Simulation summary

r2SCAN+U shifted to the HSE06 gap predicts that FeAsO4 (P6422) has a direct absorption onset at α = 1 μm⁻¹ of 4.55 eV, a calculated E_onset − Eg of 0.04 eV, a direct absorption onset at α = 10 μm⁻¹ of 4.71 eV, an α at 589 nm (direct transitions only) of 0.00 per μm and a η_max of an ideal 0.5 μm thick solar cell (direct transitions only) of 0.0 %.

r2SCAN+U predicts that K6Fe2O5 (Cm) has an energy above hull (E_hull) of 5 meV per atom and a density ρ of 2.72 g/cm3.

r²SCAN predicts that KSr2BiF8 (I4/mmm) has an average partial charge on potassium by Bader partitioning of 0.89 e, an average partial charge on strontium by Bader partitioning of 1.73 e, an average partial charge on bismuth by Bader partitioning of 2.27 e and an average partial charge on fluorine by Bader partitioning of -0.83 e.

HSE gives In3Se (Imm2) a D(E) averaged from about 0.2 eV below to about 0.2 eV above EF of 0.266 states/eV per atom and a ⟨vF⟩ of 9.847 10⁵ m/s.

r²SCAN predicts that BaAuAl2Ge (I4mm) has a volume of 22.5 Å^3/atom.

PET-OMat-S (machine-learned potential) gives Sc3Cu2Sn3 (P-62m) a G_VRH of 38.99 GPa, an E_Hill of 99.19 GPa, an elastic stiffness coefficient c11 of 121.8 GPa, an elastic stiffness coefficient c12 of 35.81 GPa, an elastic stiffness coefficient c13 of 62.15 GPa and an elastic stiffness coefficient c33 of 89.56 GPa.

DD-RSH-CAM gives the yttrium self-interstitial (Y_i) in CaY2S4 (Pnma) (remark: further charges may be stable) a (+1/+2) level relative to the valence band maximum of 2.54 eV and a (+1/+2) level's depth below the conduction band minimum of 0.43 eV.

r²SCAN predicts that the (11-20) surface of Hf5Ge3C (P63/mcm) has a surface energy γ of 1.94 J/m2.

GGA-PBEsol gives V2ZnN (Cmcm) a density ρ of 6.83 g/cm3, a formation energy with respect to competing phases of 72 meV per atom and a total DOS at the Fermi energy of 0.65 per eV per atom.

r2SCAN+rVV10 gives BiInSi2Te6 (P312) a density ρ of 5.85 g/cm3, a formation energy with respect to competing phases of 1 meV per atom and a cohesive energy Ec of 3.24 eV per atom.

r2SCAN+rVV10 predicts that hexagonal SrCuAs (0001) on top of orthorhombic Ag3PS4 (010) has an ideal work of separation (W_sep) of 0.91 J/m2, a minimum distance across the interface d_min of 2.80 Å and an interface dipole (ID) of -2.63 eV.

PBEsol+DMFT gives NaBiTi2O6 (Pmm2) a largest screened d-shell local moment in the paramagnetic phase of 0.000 Bohr magnetons and a largest instantaneous d-shell moment m_inst of 1.199 Bohr magnetons.

Meep, on r2SCAN with the gap of HSE06 predicts that LiY6Al3S14 (P3) has a wire-grid polarizer extinction ratio at 193 nm of 31.7 dB and a WGP transmission T (λ = 193 nm) of 25 %.

r²SCAN predicts that the (001) surface of BaLaCuTe3 (Cmcm) (remark: perhaps lowered by a distortion) has a surface energy γ of 0.43 J/m2.

r²SCAN gives Ta2Ru5As (Pbam) a 5d orbital population per Ta atom (occupied states) of 3.7, a normalized first moment of the occupied Ta 5d projected density of states about EF of -3.25 eV, a 4d orbital population per Ru atom (occupied states) of 7.3, a normalized first moment of the occupied Ru 4d projected density of states about EF of -2.74 eV, a 4s orbital population per As atom (occupied states) of 1.5 and a normalized first moment of the occupied As 4s projected density of states about EF of -12.62 eV.

r2SCAN+rVV10 gives MoS2 (P63/mmc) a magnitude of e²qQ/h at the S site of 9.49 MHz and a S NQR frequency ν_NQR (highest line) of 4.74 MHz.

HSE gives Cu3AsSe2S2 (P-42m) ((2+2) SL) a calculated band-gap energy of 0.00 eV.

r²SCAN gives TiCr (P63/mmc) a CIELAB lightness L* of 80, a CIELAB a* of -2, a CIELAB b* of 2 and a C* of 3.

r²SCAN gives SrH2BrF8 (P-1) a total magnetic moment per atom of 0.00 μ_B/atom.

r²SCAN gives ordered Si0.5Ge0.3Sn0.2 (Cm) a volume of 23.4 Å^3/atom.

r2SCAN with HSE06 band edges gives a missing selenium atom (VSe) in AgAl3As2Se2 (P-4m2) an emission FWHM at room temperature for hole capture in charge state -1 of 0.26 eV.

r2SCAN with HSE06 band edges gives arsenic on the silicon site (AsSi) in Mg2SnSiP4 (I-4) an unpaired-spin count for q = +1 of 0.00, an unpaired-spin count for q = 0 of 1 and an unpaired-spin count for q = -1 of 0.00.

r2SCAN shifted to the HSE06 gap predicts that LaGd3S6 (P21/m) has a calculated E_onset − Eg of 0.67 eV, a direct absorption onset at α = 10 μm⁻¹ of 3.47 eV, an α at 589 nm (direct transitions only) of 0.021 per μm and a η_max of an ideal 0.5 μm thick solar cell (direct transitions only) of 8.6 %.

r²SCAN predicts that SrBiO3 (R-3c) (remark: has imaginary modes) has a min. phonon freq. (imag. as negative) of -552 cm-1.